First-principles data

r²SCAN gives Sc₃RhO (I4/mcm) a per-atom electron population of the occupied Sc(3d) states of 1.8, a centre of gravity of the occupied Sc 3d states with respect to the Fermi energy of -2.05 eV, a per-atom electron population of the occupied Rh(4d) states of 8.4, a centre of gravity of the occupied Rh 4d states with respect to the Fermi energy of -2.44 eV, a per-atom electron population of the occupied O(2p) states of 5.0 and a centre of gravity of the occupied O 2p states with respect to the Fermi energy of -6.81 eV.